First-principles data

At the DFT-PBE level, Cs4HgAs2 (No. 166) shows a total spin moment of 0.00 μB per formula unit.
According to r²SCAN+rVV10, monoclinic cobalt metavanadate has a total spin moment of 0.00 μB per formula unit.
According to DFT (r2SCAN), Ba3SrIr2O9 (No. 164) has a total spin moment of 4.00 μB per formula unit.
At the AM05 level, CuNiRh2F12 (P-1) (remark: another spin order may be lower) shows a total spin moment of 5.00 μB per formula unit.
At the hybrid DFT (HSE06) level, Rb2MoBr6 (No. 225) shows a total spin moment of 2.00 μB per formula unit.
At the DFT (r2SCAN) level, CrAg (No. 129) shows a total spin moment of 0.00 μB per formula unit.
According to DFT-PBEsol, L12 Ni3Sn has a total spin moment of 0.00 μB per formula unit.
According to r²SCAN+U, Ra2UAmO6 (No. 12) has a total spin moment of 0.00 μB per formula unit.
According to DFT (r2SCAN), MgNi6As4 (No. 187) has a total spin moment of 0.00 μB per formula unit.
At the DFT (r2SCAN) level, Ba4Fe4O11 (No. 139) shows a total spin moment of 0.00 μB per formula unit.
At the r²SCAN+U level, CaVO3 (P4mm) shows a total spin moment of 0.00 μB per formula unit.
According to DFT (r2SCAN), La2AcPo3 (No. 71) has a total spin moment of 0.00 μB per formula unit.
According to r²SCAN+rVV10, Bi2CdMnO6 (No. 146) has a total spin moment of 0.00 μB per formula unit.
According to PBEsol+SOC, UAsSe (No. 129) has a total spin moment of 1.72 μB per formula unit.
According to DFT (r2SCAN), IrCoNiAl (No. 216) (remark: another spin order may be lower) has a total spin moment of 2.67 μB per formula unit.
According to r²SCAN+D4, P4S10 (tetraphosphorus decasulfide) (No. 2) has a total spin moment of 0.00 μB per formula unit.
According to PBEsol+SOC, RhNiCu2 (No. 25) (remark: another spin order may be lower) has a total spin moment of 0.91 μB per formula unit.
According to DFT (r2SCAN), LiHoCu2Cl6 (Pmn21) (remark: 4f moments left out) has a total spin moment of 0.00 μB per formula unit.
According to PBEsol+SOC, CuAgCoBr4 (No. 82) (remark: another spin order may be lower) has a total spin moment of 2.99 μB per formula unit.
According to DFT (r2SCAN), W2B7 (No. 194) has a total spin moment of 0.00 μB per formula unit.
According to DFT (r2SCAN), B2 TiZn (Pm-3m) has a total spin moment of 0.00 μB per formula unit.
According to DFT (LDA), ZnMnTe2 (No. 12) has a total spin moment of 0.00 μB per formula unit.
At the DFT (r2SCAN) level, BaMn2C2 (No. 139) (remark: other calculations of this phase find no net moment) shows a total spin moment of 2.89 μB per formula unit.
At the r²SCAN+rVV10 level, RuAsSe (P21/c) shows a total spin moment of 0.00 μB per formula unit.